Simulation summary

Calculations on arsenous acid (R3c) with BSE on r2SCAN yield an oxygen K-edge XANES linear dichroic signal of 2.972 Mb and a BSE depth of the lowest-energy O K-edge XAS peak below the CBM of 3.2 eV.
Calculations on scheelite-type NaIO4 (I41/a) with BSE on r2SCAN yield an oxygen K-edge XANES linear dichroic signal of 0.973 Mb and a BSE depth of the lowest-energy O K-edge XAS peak below the CBM of 2.9 eV.